At the DFT-r2SCAN level, ZrNiRhPd (Pmmm) shows a states at the Fermi level per eV per atom of its element (Zr 4d) of 0.20, a states at the Fermi level per eV per atom of its element (Ni 3d) of 1.11, a states at the Fermi level per eV per atom of its element (Rh 4d) of 0.66 and a states at the Fermi level per eV per atom of its element (Pd 4d) of 0.38.